First-principles data

Within r2SCAN, NaTiSnP3O12 (R3c, rhombohedral) is found to have an E_above_hull of 4 meV/atom, an E_coh per atom of 5.48 eV per atom, a theoretical density of 3.35 g/cm³ and a formation energy with SOC of -2.518 eV per atom.
Within r2SCAN, SnZnLaCa (F-43m, cubic) is found to have a reflectance dip wavelength of 660 nm and a reflectivity at the bottom of the spectral dip of 42 %.
Within r2SCAN + SOC, In2Ba2O5 (P4/mmm, tetragonal) (remark: The undoped crystal's own electrons and holes change the coefficient by 10 μV/K or more up to 10¹⁸ per cm³ at 600 K and up to 10¹⁹ at 900 K, and the second set's often at heavier doping and lower temperature too. Those values, of which some even have their sign reversed, hang on the gap, and on giving electrons and holes the same relaxation time. r2SCAN usually makes a gap too narrow. HSE06 gives these bands a gap of 1.45 eV) is found to have an undoped conductivity σ divided by scattering time τ at 600 K of 0.0060 ×10¹⁸ per Ω m s and an undoped conductivity σ divided by scattering time τ at 900 K of 0.11 ×10¹⁸ per Ω m s.
Ca2Pd3CuSb4 (P-4m2) was studied in r2SCAN, where its σ_abs/V for a small spherical nanoparticle in water at λ = 400–700 nm equals 23 μm²/μm³ and its σ_abs/V for a small spherical nanoparticle in water at λ = 700–1350 nm equals 7.3 μm²/μm³.
Within r2SCAN+rVV10, GeNb2Te4 (P21/c, monoclinic) is found to have a shear modulus of 26.1 GPa, a Young modulus of 64.0 GPa, a Poisson ratio of 0.23, a theoretical density of 6.90 g/cm³, a B of 29.6 GPa and a universal anisotropy index A^U of 5.2.
NaCl-type RbBr was studied in LAK, where its computed band-gap energy equals 4.79 eV. In the lab, it shows a band gap of 7.4 eV (rocksalt).
PtBi2 (Pbca) was studied in r2SCAN+rVV10, where its number of electrons in occupied 5d states per Pt atom equals 9.0, its occupied Pt 5d band centre relative to EF equals -3.64 eV, its number of electrons in occupied 6s states per Bi atom equals 1.8, its occupied Bi 6s band centre relative to EF equals -11.10 eV, its number of electrons in occupied 6p states per Bi atom equals 3.1 and its occupied Bi 6p band centre relative to EF equals -3.16 eV.
the GaPdO2(11-20) surface (R-3m, rhombohedral) (t_film = 4.4 Å) was studied in r2SCAN, where its N(E) within ~0.2 eV of EF equals 0.359 states/eV per atom.
C11H8N2S (P21, monoclinic) was studied in r2SCAN+rVV10 shifted to the HSE06 gap, where its static refractive index n(0) equals 1.90, its ε∞ equals 3.61, its index of refraction at 589 nm equals 1.98, its birefringence in the long-wavelength limit equals 0.398, its optical anisotropy Δn (589 nm) equals 0.474 and its Abbe's number equals 15.
Within r2SCAN+U, CrAcGeO6 (P-31c, trigonal) is found to have a me* (∥ ab) of 6.2 m₀ and an electron m* (∥ c) of 2.4 m₀.
Within PET-MAD-S 1.6 (machine-learned potential), Y2PtPd (Fm-3m) is found to have a ΔHf of -1.12 eV per atom.
RuCs2Br2F4 (Fmmm, orthorhombic) was studied in r2SCAN+rVV10, where its m*h,a equals 2.3 m₀ and its c-axis hole effective mass equals 3.5 m₀.
Within HSE06, In5AgLa (P4/mmm, tetragonal) is found to have an atomic volume of 25.9 Å³ per atom.
ThK3Cl7 (Cm, monoclinic) was studied in r2SCAN+rVV10, where its average Bader volume of K equals 21.2 Å3, its average Bader volume of Th equals 20.0 Å3 and its average Bader volume of Cl equals 33.9 Å3.
Within r2SCAN, CuFrF3 (I4/mcm, tetragonal) is found to have a me* (∥ ab) of 9.7 m₀ and an electron m* (∥ c) of 1.8 m₀.
Within HSE06, CsHgS2O8 (P-3, trigonal) is found to have a computed single-spin-channel band gap of 5.23 eV.